DFT-HSE06 predicts that the H_i defect in BaMg3(CO3)4 (space group R32) has a (+1/−1) defect level above the top of the valence band of 3.67 eV and a (+1/−1) defect level below the bottom of the conduction band of 3.14 eV.
r²SCAN+rVV10 with HSE06 band edges gives the B_Ge defect in Ga2GeTe (space group I-42d) an acceptor ionization energy (0/−1) of 0.01 eV and a (0/−1) defect level below the bottom of the conduction band of 1.12 eV.
r²SCAN+rVV10 with HSE06 band edges gives the V_S defect in P2TeS6 (space group R3) (at (0, 0.68, 0.14) on the 9b Wyckoff position) (remark: From another starting structure this defect rearranged the whole cell, so a lower form exists, its energies are upper limits, and its levels may be wrong) a (+2/0) defect level above the top of the valence band of 0.25 eV, a (+2/0) defect level below the bottom of the conduction band of 1.75 eV, an acceptor ionization energy (0/−1) of 0.96 eV, a (0/−1) defect level below the bottom of the conduction band of 1.04 eV, a (−1/−2) defect level above the top of the valence band of 0.98 eV and a (−1/−2) defect level below the bottom of the conduction band of 1.01 eV.
DD-RSH-CAM gives the W_Ta defect in monoclinic lanthanum tantalate a (+1/0) defect level above the top of the valence band of 4.18 eV, a donor ionization energy (+1/0) of 2.00 eV, an acceptor ionization energy (0/−1) of 4.60 eV, a (0/−1) defect level below the bottom of the conduction band of 1.58 eV, a (−1/−2) defect level above the top of the valence band of 5.36 eV and a (−1/−2) defect level below the bottom of the conduction band of 0.82 eV.
r²SCAN with HSE06 band edges predicts that Au on Ba's site in BaAuSF (space group Cmme) (remark: further charges may be stable) has a (−1/−2) defect level above the top of the valence band of 2.02 eV, a (−1/−2) defect level below the bottom of the conduction band of 0.34 eV, a (−2/−3) defect level above the top of the valence band of 2.23 eV and a (−2/−3) defect level below the bottom of the conduction band of 0.13 eV.
r²SCAN+rVV10 with HSE06 band edges gives the Sb_Ge defect in Ag2CdGeTe2Se2 (space group C2) a (+1/0) defect level above the top of the valence band of 0.49 eV and a donor ionization energy (+1/0) of 0.30 eV.
DFT-HSE06 predicts that Al on Si's site in GeSi2O6 (space group C2/c) (remark: further charges may be stable) has an acceptor ionization energy (0/−1) of 1.37 eV and a (0/−1) defect level below the bottom of the conduction band of 5.26 eV.
DFT-HSE06 predicts that C on Bi's site in DyPdBi (space group F-43m) (remark: 4f levels left out) has an acceptor ionization energy (0/−1) of 0.00 eV and a (0/−1) defect level below the bottom of the conduction band of 0.24 eV.
r²SCAN+rVV10 with HSE06 band edges gives Te on Zn's site in Zn5Te4S (space group Imm2) (site 2a at 0 0 0) a (+1/0) defect level above the top of the valence band of 0.17 eV, a donor ionization energy (+1/0) of 1.80 eV, an acceptor ionization energy (0/−1) of 1.28 eV, a (0/−1) defect level below the bottom of the conduction band of 0.69 eV, a (−1/−2) defect level above the top of the valence band of 1.38 eV and a (−1/−2) defect level below the bottom of the conduction band of 0.59 eV.
DD-RSH-CAM predicts that Sn on In's site in In7AlP8 (space group F-43m) (site 4a at 0 0 0) has a (+1/0) defect level above the top of the valence band of 1.73 eV and a donor ionization energy (+1/0) of 0.01 eV.
r²SCAN+rVV10 with HSE06 band edges gives the Ag_In defect in ordered AgIn0.5Al0.5Te2 (space group I-4) (remark: further charges may be stable) a (−1/−2) defect level above the top of the valence band of 0.89 eV and a (−1/−2) defect level below the bottom of the conduction band of 0.64 eV.
r²SCAN+rVV10 with HSE06 band edges gives the V_Be defect in K4BeP2 (space group R-3m) a (+2/+1) defect level above the top of the valence band of 0.10 eV, a (+2/+1) defect level below the bottom of the conduction band of 1.79 eV, a (+1/0) defect level above the top of the valence band of 1.00 eV and a donor ionization energy (+1/0) of 0.89 eV.
DFT-HSE06 predicts that the Ge_La–Y_La complex in A-lanthanum oxide (remark: Ge_La–Y_La(-1) has rearranged away from the named sites; the host may rearrange around Ge_La–Y_La(-1)) has a (+1/−1) defect level above the top of the valence band of 3.42 eV and a (+1/−1) defect level below the bottom of the conduction band of 1.88 eV.
DFT-HSE06 predicts that the V_N defect in MgZrN2 (space group R-3m) (remark: further charges may be stable) has a (+3/+2) defect level above the top of the valence band of 0.84 eV, a (+3/+2) defect level below the bottom of the conduction band of 1.21 eV, a (+2/+1) defect level above the top of the valence band of 1.51 eV, a (+2/+1) defect level below the bottom of the conduction band of 0.53 eV, a (+1/0) defect level above the top of the valence band of 2.04 eV and a donor ionization energy (+1/0) of 0.00 eV.
DFT-HSE06 gives the Sn_i defect in Ba2Sn (space group Pnma) (remark: further charges may be stable) a (+1/0) defect level above the top of the valence band of 0.21 eV and a donor ionization energy (+1/0) of 0.15 eV.
r²SCAN with HSE06 band edges gives the V_Ge defect in AgCuHgGeS4 (space group I-4) (remark: further charges may be stable) a (+2/0) defect level above the top of the valence band of 0.46 eV, a (+2/0) defect level below the bottom of the conduction band of 0.58 eV, a (0/−2) defect level above the top of the valence band of 0.88 eV and a (0/−2) defect level below the bottom of the conduction band of 0.16 eV.
DFT-r2SCAN gives the Co_i defect in O0.6667Ti0.3333 glass (avg. over sites) (remark: the same calculation in HSE06 failed its lab check; a learned potential made the glass) a (+3/+2) defect level above the top of the valence band of 1.06 eV, a (+2/+1) defect level above the top of the valence band of 2.52 eV, a (+1/0) defect level above the top of the valence band of 2.85 eV and a (+2/0) defect level above the top of the valence band of 2.68 eV.
r²SCAN+rVV10 with HSE06 band edges gives Zn vacancy in wurtzite ZnTe (space group P63mc) an acceptor ionization energy (0/−1) of 0.03 eV, a (0/−1) defect level below the bottom of the conduction band of 2.31 eV, a (−1/−2) defect level above the top of the valence band of 0.38 eV and a (−1/−2) defect level below the bottom of the conduction band of 1.96 eV.
r²SCAN with HSE06 band edges predicts that the Zr_La defect in SrLaGa3O7 (space group Cmm2) has a (+1/−1) defect level above the top of the valence band of 4.30 eV and a (+1/−1) defect level below the bottom of the conduction band of 0.74 eV.
DFT-HSE06 gives Cd on Se's site in MgCdSe2 (space group P-4m2) (remark: further charges may be stable) a (+2/+1) defect level above the top of the valence band of 1.76 eV, a (+2/+1) defect level below the bottom of the conduction band of 0.73 eV, a (+1/0) defect level above the top of the valence band of 2.04 eV and a donor ionization energy (+1/0) of 0.46 eV.
r²SCAN with HSE06 band edges predicts that O vacancy in Ca4Al6O13 (space group I-43m) (site 2a at 0 0 0) (remark: further charges may be stable) has a (+2/+1) defect level above the top of the valence band of 1.69 eV, a (+2/+1) defect level below the bottom of the conduction band of 3.88 eV, a (+1/0) defect level above the top of the valence band of 3.80 eV and a donor ionization energy (+1/0) of 1.76 eV.
r²SCAN with HSE06 band edges predicts that the O_i defect in zinc metavanadate (space group Pbcn) (remark: further charges may be stable) has a (+4/+2) defect level above the top of the valence band of 0.59 eV, a (+4/+2) defect level below the bottom of the conduction band of 2.92 eV, a (+2/+1) defect level above the top of the valence band of 1.06 eV, a (+2/+1) defect level below the bottom of the conduction band of 2.45 eV, a (+1/0) defect level above the top of the valence band of 1.58 eV and a donor ionization energy (+1/0) of 1.93 eV.
r²SCAN with HSE06 band edges gives the As_Ga defect in ordered In0.125Ga0.875As (space group F-43m) (on the 24g position, fractional coordinates 0.0, 0.25, 0.25) (remark: further charges may be stable) a (+1/0) defect level above the top of the valence band of 0.61 eV and a donor ionization energy (+1/0) of 0.44 eV.
r²SCAN with HSE06 band edges gives O vacancy in HfZrO4 (space group P21) (site 2a at 0.43 0.14 0.37) (remark: further charges may be stable) a (+2/+1) defect level above the top of the valence band of 3.52 eV, a (+2/+1) defect level below the bottom of the conduction band of 2.19 eV, a (+1/0) defect level above the top of the valence band of 4.04 eV, a donor ionization energy (+1/0) of 1.66 eV, an acceptor ionization energy (0/−1) of 4.91 eV and a (0/−1) defect level below the bottom of the conduction band of 0.80 eV.